Computed values

formula & symmetry & system & functional & remark & result \\
\hline
orthorhombic Ag2AsS3 & #44 & - & r2SCAN meta-GGA & - & unscreened Drude plasma frequency ħω_p 2.59 eV; minimum unscreened ħω_p over polarizations 0.34 eV; lowest plasmon excitation energy 16.25 eV; solar absorptance of an opaque sample 70 %; fraction of daylight transmitted by a 10-nm-thick film 74 %; spectral extent of optical hyperbolicity 1.03 eV \\
rhombohedral AlSiP & #160 & - & HSE06 hybrid DFT & - & computed minimum direct energy gap 2.58 eV; computed energy gap including spin-orbit interaction 1.73 eV \\
hexagonal NaSrCO3F & #187 & - & PBEsol+D3 & doubtful: it includes the strain energy of another functional's geometry & E_f -2.4 eV per atom \\
trigonal AgLi2IrH6 & #164 & - & DFT-LDA & - & average electron effective mass 0.48 m_0 \\
monoclinic RbAuBr4 (rubidium tetrabromoaurate) & #14 & point defect O_Br, 4e (0.46, 0.7, 0.33), μi from equilibrium with the host's decomposition phases & r2SCAN+rVV10 with HSE06 band edges & - & energy of formation for net charge +1 with the electron chemical potential at the VBM 1.27 eV; energy of formation for net charge 0 with the electron chemical potential at the VBM 2.50 eV; energy of formation for net charge -1 with the electron chemical potential at the VBM 4.29 eV \\
BaLa2In2Se7 & Pbam & - & r2SCAN+rVV10 & - & average electron effective mass 0.20 m_0 \\
Re(0001)/X1 oxyorthosilicate-structured La2SiO5(−101) & - & - & r2SCAN+rVV10 & this method failed a lab check: a work of adhesion's change between two substrates & work of separation 1.22 J m⁻²; adhesion energy Wad (capped at twice the metal's surface energy) 1.22 J m⁻²; Young–Dupré contact angle 128 degrees \\
orthorhombic Sc5As2P2 & #64 & - & r2SCAN meta-GGA & - & shear elastic modulus 52.8 GPa; elastic modulus (E) 133 GPa; lateral contraction ratio ν 0.26; calculated density 4.27 g/cm³; bulk modulus (K) 91.0 GPa; universal anisotropy 0.53 \\
orthorhombic Mg2IrRhZn4 & #38 & - & DFT (PBEsol) & - & V/N 16 A^3/atom \\
monoclinic BaHf2O5 & #12 & (001) surface plane, outermost layer a half layer of Ba, subsurface O, from the bulk band edges & r2SCAN meta-GGA & - & E_vac − E_CBM 0.1 eV \\
orthorhombic Sr2Mn2O5 & #65 & - & r2SCAN+U & - & density-of-states mass of conduction electrons 2.1 m_0; effective DOS Nc (T = 300 K) 7.6e+19 cm⁻³; energy separation to the next conduction band of the same spin 0.26 eV; hole effective mass 0.68 m_0; density of states effective mass of holes 2.2 m_0; effective density of states in the valence band at room temperature 8.1e+19 cm⁻³ \\
film of GaP(100) (F-43m) on Cu3NbS4(100) (P-43m), coincidence cell 2 & - & - & r2SCAN+rVV10 & - & minimum atom–atom distance between film and substrate 2.22 Å \\
rhombohedral Gd6MoO12 & #148 & 600 K & r2SCAN meta-GGA & - & a-axis lattice thermal conductivity of a single 100 nm grain 1.6 W/m·K; intragranular κ_lat along the b axis (grain size 100 nm) 1.6 W/m·K; phonon thermal conductivity in the c direction inside one 100 nm grain 1.8 W/m·K \\
hexagonal ZrNiZn & #189 & - & r2SCAN meta-GGA & - & 4d-projected electron count per Zr site in the occupied bands 3.4; EF-referenced center of mass of the occupied Zr 4d partial DOS -2.22 eV; 3d-projected electron count per Ni site in the occupied bands 8.9; EF-referenced center of mass of the occupied Ni 3d partial DOS -2.20 eV; 3d-projected electron count per Zn site in the occupied bands 9.9; EF-referenced center of mass of the occupied Zn 3d partial DOS -7.22 eV \\
NiMn2O6 & P-31m & - & r2SCAN+U & - & density of electronic states at εF 0.27 per eV per atom \\
rhombohedral NaAlTa(PO4)3 & #161 & - & r2SCAN meta-GGA & - & distance between the nearest phosphorus and oxygen atoms 1.50 Å; distance between the nearest aluminum and oxygen atoms 1.88 Å; distance between the nearest tantalum and oxygen atoms 1.94 Å; distance between the nearest sodium and oxygen atoms 2.35 Å \\